Co5Al3 (Cmmm)
functional: r2SCAN meta-GGA
G: 115 GPa
Young's modulus: 286 GPa
Poisson ratio (ν): 0.25
mass per unit volume: 6.83 g/cc
bulk modulus of elasticity: 190 GPa
universal anisotropy index (5G_V/GR + KV/KR − 6): 0.71

Mn3CAs (Cmcm)
functional: r2SCAN meta-GGA
G: 63.9 GPa
Young's modulus: 157 GPa
Poisson ratio (ν): 0.23
mass per unit volume: 6.77 g/cc
bulk modulus of elasticity: 92.9 GPa
universal anisotropy index (5G_V/GR + KV/KR − 6): 0.42

HgMnTe (P4/nmm)
functional: r2SCAN+rVV10
G: 9 GPa
Young's modulus: 24 GPa

pyrochlore Sn2Ta2O7
functional: r2SCAN meta-GGA
G: 92.4 GPa
Young's modulus: 234 GPa
Poisson ratio (ν): 0.27
mass per unit volume: 7.87 g/cc
bulk modulus of elasticity: 166 GPa
universal anisotropy index (5G_V/GR + KV/KR − 6): 0.12
experimental value: density 8.33 g/cm³ (sukulaite, synthetic)

Cs2CeS3 (Cmcm)
functional: r2SCAN+rVV10
G: 6.2 GPa
Young's modulus: 16.9 GPa
Poisson ratio (ν): 0.37
mass per unit volume: 3.78 g/cc
bulk modulus of elasticity: 21.2 GPa
universal anisotropy index (5G_V/GR + KV/KR − 6): 3.9

orthorhombic strontium metaplumbate (Pnma)
functional: r2SCAN meta-GGA
G: 57.1 GPa
Young's modulus: 148 GPa
Poisson ratio (ν): 0.30
mass per unit volume: 7.71 g/cc
bulk modulus of elasticity: 124 GPa
universal anisotropy index (5G_V/GR + KV/KR − 6): 0.08
experimental value: density 7.828 g/cm³ (perovskite, from unit-cell volume)

HgGa2O4 (Fd-3m)
functional: r2SCAN+rVV10
G: 49 GPa
Young's modulus: 134 GPa

CrMo2S4 (C2/c)
functional: r2SCAN meta-GGA
G: 57.4 GPa
Young's modulus: 143 GPa
Poisson ratio (ν): 0.25
mass per unit volume: 5.31 g/cc
bulk modulus of elasticity: 92.6 GPa
universal anisotropy index (5G_V/GR + KV/KR − 6): 0.75

ScZr4N4 (I4/m)
functional: r2SCAN meta-GGA
G: 128 GPa
Young's modulus: 318 GPa
Poisson ratio (ν): 0.24
mass per unit volume: 6.41 g/cc
bulk modulus of elasticity: 204 GPa
universal anisotropy index (5G_V/GR + KV/KR − 6): 0.06

Ti4TaC5 (I4/mmm)
functional: r2SCAN meta-GGA
G: 214 GPa
Young's modulus: 511 GPa

Ca4Pd2Pt (R-3m)
functional: r2SCAN meta-GGA
G: 21.9 GPa
Young's modulus: 57.0 GPa
Poisson ratio (ν): 0.30
mass per unit volume: 5.50 g/cc
bulk modulus of elasticity: 47.7 GPa
universal anisotropy index (5G_V/GR + KV/KR − 6): 0.37

Au3AsS3 (R3c)
functional: r2SCAN meta-GGA
G: 11.3 GPa
Young's modulus: 30.5 GPa
Poisson ratio (ν): 0.35
mass per unit volume: 8.14 g/cc
bulk modulus of elasticity: 35.0 GPa
universal anisotropy index (5G_V/GR + KV/KR − 6): 0.39

ordered W0.5Mo0.5 (Cmmm)
functional: r2SCAN meta-GGA
G: 144 GPa
Young's modulus: 372 GPa

Li8ThTe6 (R-3)
functional: r2SCAN+rVV10
G: 17 GPa
Young's modulus: 43 GPa

MnRh6Ga5 (Cmmm)
functional: r2SCAN meta-GGA
G: 91.2 GPa
Young's modulus: 239 GPa
Poisson ratio (ν): 0.31
mass per unit volume: 10.4 g/cc
bulk modulus of elasticity: 208 GPa
universal anisotropy index (5G_V/GR + KV/KR − 6): 0.06

Cu6Zn (R-3)
functional: r2SCAN meta-GGA
G: 54.1 GPa
Young's modulus: 145 GPa
Poisson ratio (ν): 0.34
mass per unit volume: 9.05 g/cc
bulk modulus of elasticity: 155 GPa
universal anisotropy index (5G_V/GR + KV/KR − 6): 2.0